Calculated properties

tetragonal Sr2MgAg7 in P-4m2, No. 115
functional: DFT (r2SCAN)
permittivity at 633 nm (ε1): -14
permittivity at 633 nm (ε2): 8.2

Ba3CaAl8 in R3m
functional: DFT (r2SCAN)
permittivity at 633 nm (ε1): -8.6
permittivity at 633 nm (ε2): 19